Computed values

According to RS-DDH, CdGa2Se4 (P-42m) (on the lattice of CdGa2S4) has a calculated smallest direct gap of 2.536 eV. When unstrained CdGa2Se4 (thiogallate, I-4) is measured, the smallest direct gap is 2.32 eV (300 K, allowed transition, optical). At the PET-MAD-S 1.6 (machine-learned potential) level, Cs2AuF (Cmcm) shows a mean atomic volume of 34.2 Å^3/atom. According to r2SCAN, amorphous Co77Y23 (remark: a learned potential made the glass; this method failed its lab check) has a κ_lat at T = 300 K of 0.65 W m-1 K-1. At the r2SCAN+SOC level, electrons as charge carriers in ordered Cd0.25Zn0.75Se (Amm2) shows a Seebeck coefficient (1e+18 cm⁻³ doping, 300 K) of -227 μV K⁻¹, a Seebeck coefficient (1e+19 cm⁻³ doping, 300 K) of -79 μV K⁻¹ and a Seebeck coefficient (1e+20 cm⁻³ doping, 300 K) of -22 μV K⁻¹.